First-principles data

| formula | space group | system | functional | remark | result |
|---|---|---|---|---|---|
| zinc telluride | F-43m | complex formed by a chlorine atom occupying a tellurium lattice site and a zinc vacancy defect | DFT-HSE06 | shallow levels aren't counted | highest stable charge 1 e; lowest stable charge -1 e |
| lithium cobalt phosphate | Pnma | - | r²SCAN+U and HSE06 | - | strongest infrared line 934 cm-1; strongest infrared line's intensity 881 km/mol; total infrared intensity 4280 km/mol; highest polar longitudinal frequency 1176 cm-1 |
| Mg2TeSe | P-4m2 | - | r²SCAN+rVV10 with independent particles and HSE06's gap | - | Abbe number 14.2; spread of the onset of absorption between polarisations 0.11 eV; electronic permittivity by independent particles 4.80; limiting solar efficiency of a film 500 nm thick 4.5 %; absorption coefficient at 589 nm 0.00 per μm |
| Mg2ZnMoN4 | I-42m | - | r²SCAN + spin-orbit coupling | - | valence spin splitting 12 meV; conduction spin splitting 0.00 meV; conduction spin splitting coefficient α 0.09 eV Å |
| Cs2KMoBr6 | Fm-3m | - | DFT-HSE06 | - | sizes of the largest moments within atomic spheres (Mo) 2.24 μB |
| AlGeTe3 | P-31m | - | r²SCAN+rVV10 | - | rms displacement along one axis at 298 K (Al) 0.124 Å; rms displacement along one axis at 298 K (Ge) 0.113 Å; rms displacement along one axis at 298 K (Te) 0.114 Å |
| lammerite (copper(II) arsenate) | - | - | r²SCAN+U | - | mean Bader charge (Cu) 1.30 e; mean Bader charge (As) 2.82 e; mean Bader charge (O) -1.19 e |
| Ba2CuSbO6 | I4/mmm | - | DFT-r2SCAN | - | states at the Fermi level per eV per atom of its element (Ba 5d) 0.002; states at the Fermi level per eV per atom of its element (Cu 3d) 0.11; states at the Fermi level per eV per atom of its element (Sb 5s) 0.012; states at the Fermi level per eV per atom of its element (Sb 5p) 0.002; states at the Fermi level per eV per atom of its element (O 2p) 0.094 |
| SiAs4Se8 | P-4 | - | r²SCAN+rVV10 | - | net moment 0.00 μB per atom |
| TlUV2O8 | P-3m1 | - | r²SCAN+U | - | site moments (U) 0.89 μB |
| Er2WO6 | P2/c | - | DFT-r2SCAN | - | electron mass (at 14° from a) 3.2 m_e; electron mass (at 14° from the normal to the ab plane) 6.2 m_e; electron mass (along b) 8.7 m_e |
| Ba2SeS | R-3m | selenium interstitial | DFT-HSE06 | - | transition level above valence band (+2/0) 0.62 eV; transition level below conduction band (+2/0) 2.28 eV |
| Na3RuBr7 | Cm | - | r²SCAN+rVV10 | - | electron density of states mass 3.7 m_e; effective density of conduction states at 300 K 1.8e+20 per cm³; distance to the next conduction band of its spin 0.07 eV; hole mass 4.7 m_e; hole density of states mass 4.1 m_e; effective density of valence states at 300 K 2e+20 per cm³ |
| ZrRh2In2 | P-3m1 | - | DFT-r2SCAN | - | field gradient Vzz (Zr) 13.7 ×10²¹ V/m²; field gradient's asymmetry (Zr) 0.00; quadrupole coupling size (Zr) 58.2 MHz; highest NQR line (Zr) 17.5 MHz; field gradient Vzz (Rh) -0.30 ×10²¹ V/m²; field gradient's asymmetry (Rh) 0.00 |
| LaMn2Ge2 | I4/mmm | - | DFT-r2SCAN | - | mean on site force constant (La) 95 N/m; mean on site force constant (Mn) 108 N/m; mean on site force constant (Ge) 126 N/m |
| YNi2Ge3 | I4/mmm | - | DFT-r2SCAN | - | elastic constant (C11) 212 GPa; elastic constant (C12) 37.4 GPa; elastic constant (C13) 101 GPa; elastic constant (C33) 207 GPa; elastic constant (C44) 68.9 GPa; elastic constant (C66) 48.8 GPa |